- strontium nickel cobalt fluoride SrNiCo2F8 in P2/m, #10: r²SCAN+U energy above hull 75 meV/atom, density 4.40 g/cm³
- HoFeO3 perovskite(0 0 1) surface, outermost layer O, subsurface 2 O and Ho: r²SCAN+U outer atoms move out from slab middle (O) -1.31 Å
- copper cobalt scandium oxide Cu2CoScO5 in Pna2_1, #33: r²SCAN+U calculated band gap 1.07 eV
- wurtzite GaN in P63mc, Zn on Ga's site: r²SCAN with HSE06 band edges (remark: further charges may be stable) transition level above valence band (0/-1) 0.56 eV, transition level below conduction band (0/-1) 2.63 eV; vs expt.: GaN (P63mc): defect level above the valence band 0.48 eV (for Zn, acceptor, one of five Zn levels), defect level above the valence band 370 meV (for Zn, acceptor)
- sulvanite-type Cu3VTe4: r²SCAN+rVV10 and r²SCAN strongest Raman line 166 cm-1, strongest Raman line percent of area 69, strongest Raman line efficiency 27000 ×10⁻⁹ per cm per sr, total Raman efficiency 39000 ×10⁻⁹ per cm per sr, mean electronic permittivity 10.67
- RbZnBP2O8 in P-1, #2, absolute temperature 600 K: r2SCAN lattice thermal conductivity 1.1 W/(m K), isotopically pure lattice thermal conductivity 1.1 W/(m K), lattice thermal conductivity in 100 nm grains 1.0 W/(m K), lattice thermal diffusivity 0.41 mm²/s, isochoric heat capacity 2.58 MJ/(m³ K), heat capacity weighted anharmonic linewidth percent of frequency 7.5
- cerium yttrium neptunium oxide CeY2NpO8 in Pmmm, #47: HSE06 calculated band gap 2.20 eV
- Mg3AuIn in C2/m: r2SCAN unscreened plasma energy of free electrons 6.08 eV, least unscreened plasma energy over polarisations 5.05 eV, lowest plasmon 10.85 eV, plasmonic quality −ε1/ε2 at 633 nm 0.33, sunlight absorbed by an opaque piece 26 %, daylight through a 10 nm film 15 %
- intermetallic YNi12 in I4/mmm, #139: r2SCAN states at the Fermi level per eV per atom of its element (Y 4d) 0.25, states at the Fermi level per eV per atom of its element (Ni 3d) 1.47
- yttrium germanide YGe3 in Cmcm, #63, neutral point defect Va_Ge, Ge-rich growth conditions, 4c site at fractional coordinates (0, 0.81, 0.25): r2SCAN unrelaxed formation energy 1.68 eV
- intermetallic MnNiPdPt in Pmmm, #47: r2SCAN electrons per atom (filled shells, Mn 3d) 5.5, band centre from the Fermi level (filled shells, Mn 3d) -2.70 eV, electrons per atom (filled shells, Ni 3d) 8.8, band centre from the Fermi level (filled shells, Ni 3d) -1.74 eV, electrons per atom (filled shells, Pd 4d) 9.3, band centre from the Fermi level (filled shells, Pd 4d) -3.25 eV
- titanium zinc gallium germanide Ti10Zn8GaGe in I4/mmm, #139: PBEsol (remark: without LO-TO splitting) top optical phonon 312 cm-1